Formula	Space group	Method	Result
9R polytype of barium iridate	R-3m, No. 166	r2SCAN meta-GGA	volume of the unit cell (hexagonal axes, 45 atoms) 630.9 Å³
Mg15Ga4O21	Cm	HSE06 hybrid DFT	volume of the unit cell 773.6 Å³; number of atoms in the cell 80
CuCdMg	P4/nmm, No. 129	PET-MAD-S 1.6 (machine-learned potential)	volume of the unit cell (6 atoms) 103.7 Å³
Ga₄Pd₂RhY	R-3m, No. 166	r2SCAN meta-GGA	volume of the unit cell (hexagonal axes, 24 atoms) 403.9 Å³
Co₆MoTi	P-6m2, No. 187	optB86b-vdW	volume of the unit cell 89.51 Å³; number of atoms in the cell 8
Zr2RuZn	P4/mmm	optB86b-vdW	volume of the unit cell 70.80 Å³; number of atoms in the cell 4
Fe₈Zr₃Mg	R3m, No. 160	r2SCAN meta-GGA	volume of the unit cell (hexagonal axes, 36 atoms) 525.2 Å³; volume per atom 14.59 Å³
SnIn₂CoAu₄	Pmm2, No. 25	r2SCAN meta-GGA	volume of the unit cell 157.9 Å³; number of atoms in the cell 8; volume per atom 19.74 Å³
Co₆HfAs₄	P-6m2, No. 187	r2SCAN meta-GGA	volume of the unit cell (Z = 1) 142.2 Å³
MnAs₂	I2₁2₁2₁, No. 24	r2SCAN+rVV10	volume of the unit cell (Z = 4) 259.4 Å³; volume per atom 21.62 Å³
KCuC₂O₆	R-3, No. 148	r2SCAN meta-GGA	volume of the unit cell (hexagonal axes) 358.5 Å³; number of atoms in the cell 30; volume per atom 11.95 Å³
Mg2Sb	Fm-3m	r2SCAN meta-GGA	volume of the unit cell (Z = 4) 323.2 Å³